Simulation summary

Q: What does RPBE give for the NiAs-type scandium monotelluride (10-10) surface?
A: The RPBE ΔE_ads(*N) is -1.15 eV.

Q: What does RPBE give for V2Al5Ge5 (space group #63)?
A: The RPBE ΔE_ads(*N) is -0.56 eV.